Simulation summary

AcZnNS [P6_3mc, #186]
functional: r2SCAN+rVV10
magnetic moment per atom: 0.0 μB/atom